Simulation summary

- AlZr$_3$Ge$_2$Te$_3$ [Pmmn]: r²SCAN+rVV10 cell volume V (Z = 2) 390.1 Å³
- C14 HfAl$_2$: DFT (PBE) unit-cell volume (Z = 4) 208.5 Å³
- AgCu$_2$Sc$_3$Se$_6$ [C2/m]: r2SCAN meta-GGA unit cell volume 512.9 Å³, number of atoms in the cell 24
- Ag [Fm-3m]: SCC-DFTB (tight binding) unit cell volume 77.06 Å³, number of atoms in the cell 4